DFT results

## IrSn₂Y₂ (#12)
r2SCAN results
elastic modulus c11: 162 GPa
elastic modulus c12: 54.8 GPa
elastic modulus c13: 53.8 GPa
elastic modulus c22: 150 GPa
elastic modulus c23: 77.5 GPa
elastic modulus c33: 134 GPa

## MgHg4STe4 (Imm2), -1% uniaxial strain along [001]
HSE06 results
average volume per atom: 32.6 A^3/atom

## ClMn₂O₄P (#33)
r2SCAN+U shifted to the HSE06 gap results
refractive index for 589 nm light polarised parallel to the a-axis: 1.75
refractive index n_b at 589 nm: 1.76
refractive index for 589 nm light polarised parallel to the c-axis: 1.74

## Ba2Fe3CdAs4 (P4/nmm)
linear response in PBEsol results
λ_e-ph: 0.15